Within DFT-r2SCAN, RhNi<sub>2</sub>Sb in No. 119 is found to have an average QTAIM charge of Ni of 0.02 e, an average QTAIM charge of Rh of -0.49 e and an average QTAIM charge of Sb of 0.45 e.
Within DFT-r2SCAN, MgKTeI in No. 156 is found to have a directional harmonic mean hole mass ⟨1/m<sub>h</sub>*⟩⁻¹ of 0.537 m_e.
Np<sub>2</sub>TlNa<sub>3</sub>Te<sub>6</sub> in No. 12 was studied in r2SCAN+rVV10, where its total magnetic moment per atom equals 0.0 Bohr magnetons per atom.
SnCa<sub>3</sub>Te<sub>4</sub> in No. 123 was studied in HSE06 with spin–orbit coupling, where its thermoelectric power of the undoped crystal parallel to the a axis at 600 K equals 91 μV K⁻¹ and its thermoelectric power of the undoped crystal parallel to the a axis at 900 K equals 40 μV K⁻¹.
Within r2SCAN+rVV10, NaRhCl4 in C2/c is found to have an occupation n_4d per Rh atom of 7.6, an occupied Rh 4d band centre relative to the VBM of -2.11 eV, an occupation n_3p per Cl atom of 5.4 and an occupied Cl 3p band centre relative to the VBM of -2.67 eV.
NiPdTiSi in No. 216 was studied in DFT-PBEsol (remark: doubtful: the cell is unstable against strain in DFT), where its C<sub>11</sub> equals 172.9 GPa, its C<sub>12</sub> equals 209.4 GPa and its C<sub>44</sub> equals 5.65 GPa.
Sn<sub>2</sub>ScNaF<sub>8</sub> in No. 2 was studied in r2SCAN+rVV10, where its m<sub>e</sub>* equals 0.86 m_e.
tetragonal Pr<sub>2</sub>O<sub>2</sub>Te(103) on a cubic GaAs(110) substrate was studied in r2SCAN+rVV10 with HSE06 band edges (remark: 4f levels left out), where its valence band offset E<sub>v</sub>(Pr<sub>2</sub>O<sub>2</sub>Te) − E<sub>v</sub>(GaAs) equals -0.278 eV and its conduction band offset E<sub>c</sub>(Pr<sub>2</sub>O<sub>2</sub>Te) − E<sub>c</sub>(GaAs) equals 0.663 eV.
Zr3TiSe8 in R-3m was studied in r2SCAN+rVV10 shifted to the HSE06 gap, where its theoretical absorption onset relative to the band gap equals 0.46 eV, its direct absorption edge (α = 10 μm⁻¹) equals 1.55 eV, its α<sub>dir</sub>(589 nm) equals 46 per μm and its photovoltaic efficiency limit of a 0.5 μm film from direct optical transitions equals 14.6 %.
Within DFT-r2SCAN, Ag<sub>2</sub>BaGeSeS<sub>3</sub> in No. 1 (remark: signs depend on the cell's orientation) is found to have a NLO coefficient d11 of -13.2 pm/V, a NLO coefficient d22 of -9.93 pm/V, a NLO coefficient d23 of 9.33 pm/V, a NLO coefficient d12 of 5.56 pm/V, a NLO coefficient d13 of 4.21 pm/V and a NLO coefficient d31 of -4.13 pm/V.
Within DFT-PBEsol, NiRhVNb<sub>5</sub> in No. 25 is found to have a N(E) within ~0.2 eV of E<sub>F</sub> of 0.919 states/eV per atom.
Within MGGAC, MgLa2Cu3Al4 in P-4m2 (-3.6% biaxial strain in the (100) plane) is found to have a N(E) within ~0.2 eV of E<sub>F</sub> of 0.547 states/eV per atom.
Within r2SCAN+U, Na<sub>2</sub>LiCuCO<sub>7</sub>P in No. 11 is found to have a cell volume per atom of 11 Å^3/atom.
Within DFT-PBEsol, InAl3N2As2 in P3m1 (+1% biaxial strain in the (11-20) plane) is found to have a N(E) within ~0.2 eV of E<sub>F</sub> of 0.097 states/eV per atom, a strain energy of 1.852 meV atom⁻¹ and a mean biaxial stress (tension positive) of 1.609 GPa.
Within DFT-PBEsol, Pt<sub>4</sub>NiRu in No. 38 is found to have a unit-cell parameter a of 4.475 Å, a lattice constant b of 2.706 Å, a lattice constant c of 14.01 Å, a D<sub>calc</sub> of 18.41 g/cm^3, a nearest-neighbor distance averaged over all atoms of 2.668 Å and an average bond length from Ni to its 12 closest atoms of 2.700 Å.
Within HISS, LaAu2GeSi in I4mm is found to have a bulk elastic modulus of 113 GPa.
Within DFT-HSE06, PbSi<sub>4</sub>C in No. 44 (-2.4% uniaxial strain along [010]) is found to have a N(E) within ~0.2 eV of E<sub>F</sub> of 0.221 states/eV per atom, a strain energy of 4.457 meV atom⁻¹ and a uniaxial stress σ (positive in tension) of -3.377 GPa.
Cs<sub>3</sub>VO<sub>8</sub>C in No. 8 was studied in DFT-r2SCAN, where its powder SHG coefficient equals 2.16 pm/V, its maximum SHG coefficient d for parallel pump and harmonic polarizations equals 4.80 pm/V and its Miller coefficient equals 0.475 pm/V.
Within r2SCAN+rVV10, R-3m B6As(0001) on I41/amd CaCrO4(110) is found to have an interfacial work of separation of 2.46 J/m^2, a shortest interatomic distance across the interface of 1.41 Å and an interfacial dipole shift of 0.0700 eV.
Within DFT-PBEsol, In4NAs3 in Amm2 (-1.5% biaxial strain in the (001) plane) is found to have a N(E) within ~0.2 eV of E<sub>F</sub> of 0.160 states/eV per atom, a strain energy of 2.272 meV atom⁻¹ and a mean biaxial stress (tension positive) of -1.008 GPa.
Al<sub>8</sub>Pd<sub>4</sub>NiFe<sub>3</sub> in No. 221 (double counting: fixed, bands: pbesol, kelvin: 600) was studied in PBEsol+DMFT at 600 K with a fixed double counting, paramagnetic, where its PM-state E<sub>gap</sub> (DMFT) equals 0.0 eV, its DMFT mass renormalization equals 2.10, its electronic specific heat coefficient γ per formula unit from dynamical mean-field theory equals 46.8 mJ/(mol K²), its largest long-lived local moment along one axis in paramagnetic DMFT equals 0.80 μ_B and its maximum DMFT instantaneous local moment √⟨m_z²⟩ equals 1.76 μ_B.
Within DFT-r2SCAN, Hf<sub>2</sub>CeBa<sub>3</sub>O<sub>9</sub> in No. 164 is found to have an in-plane (ab) hole effective mass of 2.2 m_e and a hole effective mass along the c axis of 1.9 m_e.
IrFeYO<sub>6</sub> in No. 163 was studied in DFT-r2SCAN, where its site-averaged Fe spin moment (incl. induced contributions) equals 4.6 μ_B and its site-averaged Ir spin moment (incl. induced contributions) equals 2.6 μ_B.
the InAs/CdSe heterojunction on a (110) CdSe substrate was studied in HSE06 with spin–orbit coupling, where its valence band offset E<sub>v</sub>(InAs) − E<sub>v</sub>(CdSe) equals 0.828 eV, its theoretical E<sub>g</sub>(InAs) equals 0.244 eV and its theoretical E<sub>g</sub>(CdSe) equals 1.387 eV.
Within r2SCAN with spin–orbit coupling, electrons in CsV3O8 in P21/m is found to have an absolute Seebeck coefficient S(T = 300 K) at doping level N = 1e+18 cm⁻³ of -645 μV K⁻¹, an absolute Seebeck coefficient S(T = 300 K) at doping level N = 1e+19 cm⁻³ of -447 μV K⁻¹, an absolute Seebeck coefficient S(T = 300 K) at doping level N = 1e+20 cm⁻³ of -249 μV K⁻¹ and an absolute Seebeck coefficient S(T = 300 K) at doping level N = 1e+21 cm⁻³ of -69 μV K⁻¹.
A vacant Hg site in ordered Hg<sub>0.5</sub>Zn<sub>0.5</sub>Te in No. 115 was studied in r2SCAN+rVV10 with HSE06 band edges (remark: further charges may be stable), where its (0/2−) CTL above the VBM equals 0.15 eV and its (0/2−) CTL below the CBM equals 0.82 eV.
Au<sub>4</sub>Ti<sub>4</sub>N<sub>3</sub> in No. 187 was studied in DFT-r2SCAN, where its formation energy from the elements equals -1.2 eV per atom.
Within r2SCAN with spin–orbit coupling, negative charge carriers (e⁻) in alpha-HoSF is found to have a (S²σ/τ)_max at room temperature of 3.1 ×10¹⁰ W/(m K² s), a (S²σ/τ)_max at T = 600 K of 8.6 ×10¹⁰ W/(m K² s) and a (S²σ/τ)_max at T = 900 K of 16 ×10¹⁰ W/(m K² s).
Within DFT-r2SCAN, NaSr3OsO6 in R-3c is found to have an E above hull of 0.0 meV atom⁻¹, a cohesive energy of 5.31 eV per atom, a D<sub>calc</sub> of 6.11 g/cm^3 and a SOC-corrected formation energy of -2.440 eV per atom.
Within DFT-r2SCAN, AlCrV<sub>4</sub> in No. 12 is found to have a stiffness coefficient c<sub>46</sub> of 2.5 GPa.
ordered Ba<sub>0.25</sub>Sr<sub>0.75</sub>Cu in No. 156 was studied in r2SCAN+rVV10 (remark: metallic, and in good metals electrons carry most of the heat), where its B/G equals 2.36, its v<sub>l</sub> equals 2.97 km s⁻¹, its transverse elastic wave velocity v<sub>t</sub> equals 1.54 km s⁻¹, its average elastic wave velocity v<sub>m</sub> equals 1.73 km s⁻¹, its T<sub>Debye</sub> equals 163 K and its minimum lattice contribution to the thermal conductivity equals 0.34 W m⁻¹ K⁻¹.
ZnZr<sub>6</sub>S<sub>2</sub> in No. 58 was studied in DFT-r2SCAN, where its plasma frequency equals 2.25 eV, its Fermi velocity v<sub>F</sub> (rms) equals 2.43 ×10⁵ m/s, its ρ<sub>0λ</sub> product equals 25.3 ×10⁻¹⁶ Ω m², its lowest plasma frequency ω<sub>p</sub> equals 1.38 eV, its maximum Drude plasma frequency equals 3.36 eV and its ρλ along the most favorable axis equals 12.2 ×10⁻¹⁶ Ω m².